At the r²SCAN+U+rVV10 level, Cl6 Sn1 Ti1 Tl1 in C2/c shows an average Bader charge of Tl of 0.80 e, an average Bader charge of Ti of 1.92 e, an average Bader charge of Sn of 1.35 e and an average Bader charge of Cl of -0.68 e.
According to r2SCAN, S3 Sc6 Se1 in P2_1/m has a mean Bader atomic volume of scandium of 15.1 Å³, a mean Bader atomic volume of selenium of 28.5 Å³ and a mean Bader atomic volume of sulfur of 25.7 Å³.
According to r2SCAN, YNiAl in Pnma has a shear elastic modulus of 37.9 GPa, a modulus of elasticity in tension of 101 GPa, a negative ratio of transverse to axial strain of 0.33, a ρ of 5.36 g/cm3, a bulk modulus (K) of 98.9 GPa and a universal elastic anisotropy index of 0.76.
At the r²SCAN with HSE06 band edges level, Al on Zn's site in Ca5ZnO6 in C2/m shows a number of unpaired electrons in the +1 charge state of 0.00, a number of unpaired electrons in the 0 charge state of 1 and a number of unpaired electrons in the -1 charge state of 0.00.
At the r2SCAN level, Ag2 Al7 Sr3 in R-3m shows an imaginary part of the interband dielectric function at 0.5 eV of 74, an imaginary part of the interband dielectric function at 0.75 eV of 44, an imaginary part of the interband dielectric function at 1 eV of 32, an imaginary part of the interband dielectric function at 1.25 eV of 25, an imaginary part of the interband dielectric function at 1.5 eV of 24 and an imaginary part of the interband dielectric function at 2 eV of 19.
At the HSE06 level, Cs1 Fe1 O7 P2 in P2_1/c shows an electronic contribution to the dielectric constant of 2.94, a n of 1.71, a double refraction of 0.024, a reflectance in the transparent region below the gap of 0.069 and an electronic polarizability of 14.7 Å³ per formula unit.
According to r²SCAN+rVV10 with HSE06 band edges, MoS2 on WSe2 has a conduction-band edge of MoS2 above that of WSe2 of -0.633 eV.
According to SevenNet-0 (machine-learned potential), Al1 Mn2 V1 in Fm-3m has a cell volume per atom of 12 A^3/atom.
At the r2SCAN level, Ga1 Pd4 Si3 Sr2 in P-4m2 shows a density of states at the Fermi level of 0.49 per eV per atom.
According to r2SCAN, Ba1 Cu1 In4 in Cmcm has a hyperbolic spectral bandwidth Δ(ħω) of 0.00 eV and a mean interband ε″ (800–2500 nm) of 58.
At the r²SCAN+U+rVV10 level, F2 Ni1 O6 S2 in P-3 (T = 300 K) shows a median speed of the phonons responsible for heat conduction along the easiest heat-flow direction of 2.2 km s⁻¹ and a κ-weighted median phonon lifetime for transport along the most conductive direction of 4.7 ps.
At the r2SCAN level, Eu2RhCuIn4 in Amm2 shows a Vzz at the Rh nucleus of 6.37 ×10²¹ V/m², an asymmetry parameter of the electric field gradient at Rh of 0.43, a Vzz at the Cu nucleus of -1.66 ×10²¹ V/m², an asymmetry parameter of the electric field gradient at Cu of 0.46, a magnitude of the Cu quadrupole coupling constant of 8.81 MHz and a highest NQR transition frequency for Cu of 4.56 MHz.
At the r²SCAN+rVV10 shifted to the HSE06 gap level, K1 S2 Tb1 in R-3m shows an ordinary refractive index at 589 nm of 2.30 and an index of refraction along c at a wavelength of 589 nm of 2.17.
According to MACE-MPA-0 (machine-learned potential), S1 Sn1 in P4/nmm has an enthalpy of formation of -0.4 eV/atom. When S1 Sn1 (Pnma) is measured, the formation enthalpy is -100 kJ/mol (298 K).
According to r2SCAN, Ni1 Pd1 Pt2 Si2 in P3m1 has a calculated band gap Eg of 0.0 eV.
At the r2SCAN level, Si1 V1 Y1 in P4/nmm shows a shear elastic modulus of 59.4 GPa, a modulus of elasticity in tension of 149 GPa, a negative ratio of transverse to axial strain of 0.26, a ρ of 4.89 g/cm3, a bulk modulus (K) of 101 GPa and a universal elastic anisotropy index of 1.6.
At the PET-MAD-S 1.6 (machine-learned potential) level, Cu1 In1 S1 Se1 in I2_12_12_1 shows a cell volume per atom of 23 A^3/atom.
According to HSE06, Ge1 N2 Zn1 in R-3m has a softest optical mode frequency at q = 0 (negative if unstable) of 98.49 cm-1.
At the HSE06 level, Bi1 Cs1 Na2 in P-3m1 shows a calculated band gap Eg of 0.5 eV.
At the r2SCAN level, Al11 Ca3 in Immm shows a R(450 nm) of 69 %, a R(550 nm) of 64 %, a R(633 nm) of 62 % and a R(650 nm) of 62 %.
At the r²SCAN+rVV10 level, monoclinic hafnium oxide (10-1) with a face-centered cubic platinum (100) overlayer (remark: this method failed a lab check: work of separation) shows a work of separation W_sep of 1.62 J m-2.
At the r²SCAN+rVV10 level, Ga3 In1 Te4 in P6_3mc shows a shear elastic modulus of 16.0 GPa, a modulus of elasticity in tension of 39.5 GPa, a negative ratio of transverse to axial strain of 0.24, a ρ of 5.47 g/cm3, a bulk modulus (K) of 22.2 GPa and a universal elastic anisotropy index of 1.8.
According to r2SCAN, the neutral gallium vacancy (VGa) (site 2 of 3) in Cu6 Ga6 Zr1 in C2/m (simulation box of 26 atoms) has a density of electronic states g(E) within roughly 0.4 eV on either side of the Fermi level of 0.312 states/eV per atom.
At the a dielectric-dependent hybrid+SOC level, β-Al0.75In0.25GaO3/β-Ga2O3 on β-Ga2O3(001) shows a conduction-band edge of β-Ga2O3 above that of β-Al0.75In0.25GaO3 of -0.443 eV, a calculated band gap of β-Al0.75In0.25GaO3 of 5.496 eV and a calculated band gap of β-Ga2O3 of 5.041 eV.